First-principles data

- NbMn2Ni9 (P4/mmm): r²SCAN K_0 199 GPa